First-principles data

formula	space group	system	method	remark	result
Co-Ni compound CoNi	Pmma	-	r2SCAN	-	ΔE$_f$ 0.0 eV/atom
CaIrSiN	P4/nmm	-	r2SCAN	-	interband contribution to ε$_2$ at 0.5 eV 5.3; interband contribution to ε$_2$ at 0.75 eV 11; interband contribution to ε$_2$ at 1 eV 24; interband contribution to ε$_2$ at 1.25 eV 10; interband contribution to ε$_2$ at 1.5 eV 8.5; interband contribution to ε$_2$ at 2 eV 8.9
CaPd$_2$GeSi	I4mm	-	HISS	-	volume per atom 18 Å3/atom
ordered Bi$_2$Te$_{1.5}$Se$_{1.5}$	Cm	-	HSE06	-	theoretical VBM–CBM gap 0.7 eV
Ir(001) on YOF(0001) (rhombohedral oxyfluoride structure)	-	-	r²SCAN+rVV10	this method failed a lab check: a work of adhesion's change between two substrates	W$_{sep}$ 0.550 J m-2; effective work of adhesion min(W$_{sep}$, 2γ_metal) 0.546 J m-2; contact angle (CA) 148 degrees
tin sulfide SnS	P2$_1$3	temperature: 300, bands: hse06, carriers: holes, doping: 19	AMSET without the carriers' screening of phonons (r²SCAN's bands fitted to HSE06's, with spin-orbit coupling)	-	Fröhlich scattering fraction for holes in the impurity-free crystal at 300 K 82 %; p-type conductivity at p = 10¹⁹ cm⁻³ and 300 K (AMSET) 19 S/cm
Dy$_3$CuGeSe$_7$	P6$_3$	Vac$_{Se}$, site 6c at 0.09 0.57 0.75	DD-RSH-CAM	further charges may be stable; 4f levels left out	(0/2+) transition level above the valence band 0.87 eV; (0/2+) transition level below the conduction band 1.41 eV
zirconium niobium carbide ZrNb$_2$C$_2$	Immm	-	r2SCAN	-	electric field gradient V$_{zz}$ at Zr 13.2 ×10²¹ V/m²; η of the EFG at Zr 0.09; Zr quadrupolar coupling magnitude 56.2 MHz; highest Zr NQR frequency 16.8 MHz; electric field gradient V$_{zz}$ at Nb -11.6 ×10²¹ V/m²; η of the EFG at Nb 0.42
1L-ZrSe$_3$ on an In(001) electrode	-	-	r²SCAN+rVV10 with HSE06 band edges	the sheet didn't stay whole; this method failed a lab check: a barrier's change between two contacts, against spectra	n-type SBH 0.496 eV; p-type SBH 0.728 eV
cesium lithium gold fluoride Cs$_2$LiAu$_3$F$_{12}$	R$\bar{3}$	-	r²SCAN with spin–orbit coupling	-	magnitude of the valence-band spin splitting 0.00 meV; valence-band spin-splitting strength α$_v$ 0.00 eV Å; conduction-band spin splitting Δ$_c$ 0.00 meV; linear spin-splitting coefficient of the conduction band 0.00 eV Å
scandium palladium telluride Sc$_2$Pd$_9$Te	P4/mmm	-	HSE06	-	DOS within ~0.4 eV of E$_F$ 0.376 states/eV per atom
hexagonal MoSe$_2$(0001)/rhombohedral Bi$_2$Te$_3$(0001) junction	-	-	r²SCAN+rVV10 with HSE06 band edges	-	conduction band discontinuity ΔE$_c$ (positive if higher in MoSe$_2$) 1.16 eV
orthorhombic Al$_2$W$_3$O$_{12}$	-	-	PBE0	-	stiffness matrix element C33 149 GPa; stiffness matrix element C44 53.5 GPa; stiffness matrix element C66 38.4 GPa
P63/mmc C(0001) on Pm-3m RbAu(110)	-	-	r²SCAN+rVV10 with HSE06 band edges	this method failed a lab check: a barrier's change between two metals on one substrate	n-type SBH 0.740 eV; p-type SBH -0.560 eV
strontium bismuth oxide SrBiO$_3$	C2/m	-	HSE06 with spin–orbit coupling	-	σ/τ (undoped, best-conducting axis, 600 K) 0.0010 ×10¹⁸ per Ω m s; σ/τ (undoped, best-conducting axis, 900 K) 0.041 ×10¹⁸ per Ω m s; second-largest eigenvalue of the σ/τ tensor at zero doping and 600 K 0.00072 ×10¹⁸ per Ω m s; second-largest eigenvalue of the σ/τ tensor at zero doping and 900 K 0.029 ×10¹⁸ per Ω m s; undoped electrical conductivity over relaxation time along the third principal axis at 600 K 0.00043 ×10¹⁸ per Ω m s; undoped electrical conductivity over relaxation time along the third principal axis at 900 K 0.019 ×10¹⁸ per Ω m s
Y-Pd-Ag compound Y$_3$PdAg	P$\bar{1}$	-	r2SCAN	-	DOS at the Fermi level 0.86 per eV per atom